According to r²SCAN, TiVB3 (Cmcm) has a M_tot of 0.00 μB per formula unit.
According to MN15-L, CsMnC3N3 (Fm-3m) has a total magnetic moment of 1.00 μB per formula unit.
At the r²SCAN level, Sr2CoRh2 (Immm) shows a total spin moment per formula unit of 0.00 μB.
At the N12-SX level, FeAs (I41md) (remark: another spin order may be lower) shows a net moment of 1.98 μB/formula unit.
At the HSE06 level, NpB2 (P6/mmm) shows a total magnetic moment per formula unit of 0.00 Bohr magnetons.
At the r2SCAN+rVV10 level, NaSr4Ni6Cd (P-3m1) (remark: the magnetic order is undecided) shows a total magnetic moment per formula unit of 2.07 Bohr magnetons.
According to r²SCAN, MgNiInTaO6 (R3) (remark: the magnetic order is undecided) has a net moment of 2.0 μB/formula unit.
According to r2SCAN+U, Mn4AsF5 (C2) has a total magnetic moment of 0.00 μB/formula unit.
According to r2SCAN+rVV10, AgSnBr3 (R3c) has a total spin moment per formula unit of 0.00 μB.
According to AM05, Nb5Mo4Fe (P4/mmm) has a total spin moment of 0.75 μB/formula unit.
At the r²SCAN level, VRu15B24 (P3m1) (remark: the magnetic order is undecided) shows a total magnetic moment of 0.38 μB per formula unit.
At the TASK level, Co4P6N12S (I-43m) (remark: not the ground state) shows a total spin moment of 12.00 μB per formula unit.
According to r²SCAN, VMnPd6 (P4/mmm) has a total magnetic moment of 0.00 μB/formula unit.
According to r2SCAN+U, Magnéli phase V5O9 has a net moment per formula unit of 7.0 μB.
At the r2SCAN+rVV10 level, Rb3MnCl5 (I4/mcm) (remark: other calculations of this phase find no net moment) shows a total magnetic moment per formula unit of 5.00 Bohr magnetons.
According to r²SCAN, Hf9TiSnO21 (P-1) has a total spin moment of 0.00 μB per formula unit.
According to r2SCAN+rVV10, Bi2S5 (C2) has a magnetic moment of 0.00 μB per formula unit.
According to HISS, YFe4As2 (P42/mnm) has a total spin moment per formula unit of 10.86 μB.
At the r2SCANh level, Bi3Ge5PoO15(BO3) (P1) shows a magnetic moment of 0.00 μB per formula unit.
According to HSE06, B20 MnSi has a net magnetic moment of 2.56 μB/formula unit.
At the SCAN+rVV10 level, LaTi2SnC (P4/mmm) (remark: another spin order may be lower) shows a total spin moment per formula unit of 2.35 μB.
At the HSE06+D3 level, NaCuS (R3m) shows a total spin moment per formula unit of 0.00 μB.
According to PBE, SbOF (P212121) has a total spin moment of 0.00 μB/formula unit.
According to vdW-DF-cx, KRuF6 (R-3) (remark: other calculations of this phase find no net moment) has a net magnetic moment of 3.00 μB/formula unit.